Computed values

Task: estimate the r²SCAN result for NaCl-type baria (BaO).
Answer: mean Grüneisen parameter at 300 K 1.792, heat capacity at constant pressure at 300 K 48.02 J/(mol K) and entropy at 298.15 K 72.18 J/(mol K)
Experiment gives it a Grüneisen parameter of 1.56, a heat capacity of 47 J/(mol K) (298 K) and a standard entropy of 70.4 J/(mol K) (298 K).

Task: estimate the r²SCAN result for Mg5Rh6Te (Cmmm).
Answer: energy above hull 0.0 meV/atom, cohesive energy 4.18 eV/atom, states at Fermi level 0.24 per eV per atom, unenhanced Sommerfeld coefficient 6.8 mJ/(mol K²), density 7.99 g/cm³ and formation energy with spin-orbit coupling -0.551 eV/atom

Task: estimate the r²SCAN, harmonic, at constant volume result for NaAg3O2 (Ibam).
Answer: harmonic heat capacity at 298 K by r2SCAN 131.4 J/(mol K)

Q: What does PBEsol+DMFT give for Cr3Ge (Pm-3n) (-1% uniaxial strain along [111])?
A: The electronic heat capacity coefficient γ is 9.164 mJ/(mol K²).

Q: What does PBEsol+DMFT give for NbWGe2Si2 (C2/m)?
A: The electronic heat capacity coefficient γ is 4.248 mJ/(mol K²).

Q: What does r²SCAN give for Sr2NiPdGa4 (Amm2)?
A: The energy above hull is 35 meV/atom, the cohesive energy is 3.54 eV/atom, the states at Fermi level is 0.41 per eV per atom, the unenhanced Sommerfeld coefficient is 7.68 mJ/(mol K²) and the density is 6.13 g/cm³.

Q: What does r²SCAN give for Co2NiPd6 (Fmmm)?
A: The energy above hull is 0.0 meV/atom, the cohesive energy is 4.33 eV/atom, the states at Fermi level is 0.80 per eV per atom, the unenhanced Sommerfeld coefficient is 17.10 mJ/(mol K²) and the density is 10.93 g/cm³.

Q: What does PBEsol+DMFT give for LuCo2As2 (I4/mmm)?
A: The electronic heat capacity coefficient γ is 31.690 mJ/(mol K²).

Task: estimate the r²SCAN result for Sc4Pt5Cu (P4/mmm).
Answer: energy above hull 29 meV/atom, cohesive energy 5.98 eV/atom, states at Fermi level 0.34 per eV per atom, unenhanced Sommerfeld coefficient 8.1 mJ/(mol K²), density 12.08 g/cm³ and formation energy with spin-orbit coupling -1.118 eV/atom

Task: estimate the PET-MAD, harmonic, at constant volume, on a structure that the potential relaxed and DFT didn't result for GaNbWO6 (P21).
Answer: harmonic heat capacity at 298 K by a learned potential 167.4 J/(mol K)

Q: What does r²SCAN give for YbAuSb (P63mc)?
A: The isochoric heat capacity (50 K) is 46.5 J/(mol K), the isochoric heat capacity (100 K) is 64.8 J/(mol K), the isochoric heat capacity (200 K) is 72.0 J/(mol K), the isochoric heat capacity (298 K) is 73.5 J/(mol K), the isochoric heat capacity (600 K) is 74.4 J/(mol K) and the isochoric heat capacity (1000 K) is 74.7 J/(mol K).

Q: What does harmonic phonons (r²SCAN+U, with PBEsol+U's Born charges) give for Mg3MnO4 (Pm-3m)?
A: The ratio of the lowest phonon gap's upper edge to its lower (1 if there is no gap) by r2SCAN+U is 1.08, the zero-point energy by r2SCAN+U is 66.0 meV per atom, the vibrational entropy at 298 K by r2SCAN+U is 129.6 J/(mol K) and the harmonic heat capacity at 298 K by r2SCAN+U is 155.2 J/(mol K).